DFT results

C_O in hexagonal yttrium(III) oxide [P-3m1, #164] (1a position with (x, y, z) = (0, 0, 0)) was studied in hybrid DFT (HSE06) (remark: further charges may be stable), where its (+/−) charge transition level above the VBM equals 2.85 eV, its (+/−) charge transition level below the CBM equals 2.90 eV, its (−/2−) charge transition level above the VBM equals 3.50 eV and its (−/2−) charge transition level below the CBM equals 2.25 eV.

Within r²SCAN with HSE06 band edges, interstitial Mg in Mg6TiO8 [Fm-3m] (remark: further charges may be stable) is found to have a (2+/+) charge transition level above the VBM of 3.79 eV and a (2+/+) charge transition level below the CBM of 1.68 eV.

V_Se in Zn4CdTe4Se [Imm2, #44] was studied in hybrid DFT (HSE06) (remark: further charges may be stable), where its (2+/0) charge transition level above the VBM equals 0.65 eV, its (2+/0) charge transition level below the CBM equals 1.38 eV, its (0/2−) charge transition level above the VBM equals 1.79 eV and its (0/2−) charge transition level below the CBM equals 0.24 eV.

Pt_Si–C_Si in diamond cubic elemental silicon [Fd-3m, #227] was studied in DFT (r2SCAN), where its (0/−) charge transition level above the VBM equals 0.72 eV.

Within hybrid DFT (HSE06), Na_Ba in NiAs-type baria [P63/mmc, #194] is found to have a (+/−) charge transition level above the VBM of 0.60 eV and a (+/−) charge transition level below the CBM of 3.21 eV.

N on O's site in Ca2VO4Cl [Pbcm] (site 8e at 0.46 0.23 0.62) was studied in DD-RSH-CAM (remark: further charges may be stable), where its (3+/2+) charge transition level above the VBM equals 1.31 eV, its (3+/2+) charge transition level below the CBM equals 5.49 eV, its (2+/+) charge transition level above the VBM equals 1.93 eV, its (2+/+) charge transition level below the CBM equals 4.87 eV, its (+/0) charge transition level above the VBM equals 2.73 eV and its (+/0) charge transition level below the CBM equals 4.07 eV.

Mo on In's site next to Sn on In's site in bixbyite In2O3 [Ia-3] was studied in hybrid DFT (HSE06) (remark: at or just beyond a band edge in HSE06), where its (2+/+) charge transition level above the VBM equals 2.68 eV and its (2+/+) charge transition level below the CBM equals -0.08 eV.

Within hybrid DFT (HSE06), In vacancy in ScInS2 [R-3m] is found to have a (0/−) charge transition level above the VBM of 0.00 eV and a (0/−) charge transition level below the CBM of 0.83 eV.

V_Ga in Ga2Na8O7 [P21/c, #14] (4e (0.19, 0.72, 0.15)) was studied in r²SCAN with HSE06 band edges (remark: further charges may be stable), where its (−/2−) charge transition level above the VBM equals 2.36 eV, its (−/2−) charge transition level below the CBM equals 1.62 eV, its (2−/3−) charge transition level above the VBM equals 3.24 eV and its (2−/3−) charge transition level below the CBM equals 0.74 eV.

Within hybrid DFT (HSE06), Ga_Ge in amorphous germanium-oxygen (33.3 at.% Ge and 66.7 at.% O) (site-averaged) (remark: this method failed its lab check; a learned potential made the glass) is found to have a (0/−) charge transition level above the VBM of 1.65 eV and a (0/−) charge transition level below the CBM of 3.58 eV.

Within DD-RSH-CAM, Cd on P's site in CdSiP2 [I-42d] (remark: further charges may be stable) is found to have a (3+/2+) charge transition level above the VBM of 0.08 eV, a (3+/2+) charge transition level below the CBM of 1.96 eV, a (2+/+) charge transition level above the VBM of 0.34 eV, a (2+/+) charge transition level below the CBM of 1.70 eV, a (+/0) charge transition level above the VBM of 1.36 eV and a (+/0) charge transition level below the CBM of 0.68 eV.

Within r²SCAN with HSE06 band edges, Sc_Nb in ScNbO4 (scandium orthoniobate) [Pnc2, #30] (remark: further charges may be stable) is found to have a (+/−) charge transition level above the VBM of 0.99 eV, a (+/−) charge transition level below the CBM of 3.93 eV, a (−/2−) charge transition level above the VBM of 1.35 eV and a (−/2−) charge transition level below the CBM of 3.57 eV.

S_Bi in Bi2Se2S [Pnma, #62] (4c site (0.01, 0.25, 0.17)) was studied in r²SCAN+rVV10 with HSE06 band edges, where its (+/−) charge transition level above the VBM equals 0.54 eV and its (+/−) charge transition level below the CBM equals 1.00 eV.

Within r²SCAN with HSE06 band edges, Cu_In in In2AuCuS4 [Fmm2, #42] (remark: further charges may be stable) is found to have a (−/2−) charge transition level above the VBM of 1.26 eV and a (−/2−) charge transition level below the CBM of 0.49 eV.

N on S's site in Ag2BeSiS4 [I-4] was studied in r²SCAN with HSE06 band edges (remark: further charges may be stable), where its (0/−) charge transition level above the VBM equals 0.62 eV and its (0/−) charge transition level below the CBM equals 2.76 eV.

Al on Si's site in K2ZrSi3O9 [P63/m] was studied in hybrid DFT (HSE06) (remark: further charges may be stable), where its (0/−) charge transition level above the VBM equals 1.10 eV and its (0/−) charge transition level below the CBM equals 5.58 eV.